Simulation summary

According to r2SCAN+rVV10, CsTlO2 (I-42d, no. 122) has a magnetic moment of 0.00 μB/formula unit. At the r²SCAN level, Li6PdBr6Cl2 (I4/mmm, no. 139) shows a net magnetic moment of 0.00 μB/formula unit. At the r²SCAN level, Zr2CoAl3 (R-3m, no. 166) shows a total magnetic moment per formula unit of 0.00 μB. At the r2SCAN+rVV10 level, Sr2PtGe (Amm2, no. 38) shows a total magnetic moment of 0.00 μB per formula unit. At the r²SCAN level, Lu3BiO6 (Ia-3, no. 206) shows a magnetic moment of 0.00 μB per formula unit. According to HSE, PdRu7Ge4 (P-3m1) (remark: another spin order may be lower) has a magnetic moment of 2.74 μB/formula unit. According to r2SCANh, BiSc3Nb4(PO4)8(SO4)4 (P1) has a magnetic moment per formula unit of 0.00 μB. At the r²SCAN level, Y2GaPb5 (P4/mmm, no. 123) shows a magnetic moment per formula unit of 0.00 μB. At the r2SCAN+U level, Cs4KLiFe2F12 (R-3m, no. 166) shows a total spin moment of 0.00 μB/formula unit. At the PBEsol+SOC level, MgCrCl6 (R-3, no. 148) (remark: another spin order may be lower) shows a total magnetic moment per formula unit of 2.0 μB. According to r²SCAN, Na2Nb2(P2O7)3 (P63/m, no. 176) has a net moment of 0.00 μB/formula unit. According to GGA-PBE, MgSnF4 (P3m1, no. 156) has a magnetic moment per formula unit of 0.00 μB.